formula  symmetry  theory  remark  result
LuAlB4  Pbam  DFT-r2SCAN  -  unit cell volume (24 atoms) 234.2 Å³; volume per atom 9.760 Å³
Ag₃Au₃CuIn₃  P3m1  PET-OMat-S (machine-learned potential)  -  cell volume (Z = 1) 205.8 Å³
Ba2TiO3H  Immm  SevenNet-l3i5 (machine-learned potential)  -  volume of the unit cell 222.5 Å³; number of atoms in the cell 14; volume per atom 15.89 Å³
MoOCl₂ (molybdenum oxydichloride)  C2/m  r2SCAN+rVV10  -  unit cell volume 302.9 Å³; number of formula units Z 4
Nb₄S₇Te  P3m1  GFN1-xTB (tight binding)  doubtful: it relaxed to a cell whose proportions differ from the given one's by over 8%  cell volume V 195.3 Å³; number of formula units Z 1
Fe6B2P  Immm  DFT-r2SCAN  -  volume of the unit cell 355.3 Å³; number of atoms in the cell 36
In₁₅PbS₁₆Te₈  Cm  HSEsol  -  unit-cell volume (Z = 4) 5075 Å³
BaCuIr₂  R3m  HSE12s+SOC  -  unit cell volume (hexagonal axes) 270.8 Å³; number of atoms in the cell 12
ClScSe  Pmmn  DFT-PBE  -  conventional cell volume 172.6 Å³; number of atoms in the cell 6
LuYCl6  Cc  r2SCAN+rVV10  -  volume of the conventional unit cell (32 atoms) 929.6 Å³; volume per atom 29.05 Å³
LaCuZnAsP  P3m1  DFT-r2SCAN  -  conventional cell volume 101.2 Å³; number of atoms in the cell 5; volume per atom 20.25 Å³
AuPdTi₂  Pmm2  PET-MAD-S 1.6 (machine-learned potential)  -  cell volume V (4 atoms) 64.08 Å³